| Formula | Space group | Functional | Result |
|---|---|---|---|
| Zr2Mn12GaSn11 | P-6m2 | r2SCAN | total spin moment per formula unit 0.00 μB |
| Cr2CoNi | Pmmm | r2SCAN | total magnetic moment 1.22 μB per formula unit |
| Na2MnF4 | Pbam | r²SCAN+U | net moment 0.00 μB/formula unit |
| Mn3Co4Al | I4/mmm | r2SCAN | total magnetic moment 12.02 μB per formula unit |
| calcium ferrate(IV) | Im-3 | PBEsol | magnetic moment per formula unit 3.19 μB |
| (NO2F)2(ClF) | Pm | r2SCAN | net moment 0.00 μB/formula unit |
| WMnRuGa | F-43m | r2SCAN | total spin moment 0.00 μB per formula unit |
| Nb2Cr4Si5 | Ibam | r2SCAN | total spin moment per formula unit 0.00 μB |